When cubic La2Ce2O7 (space group Fd-3m) (element: O) is calculated with r2SCAN, initial state alone, the mean initial-state estimate of the O 1s binding energy is 526.21 eV and the range of the initial-state estimates of O 1s over the sites is 0.33 eV.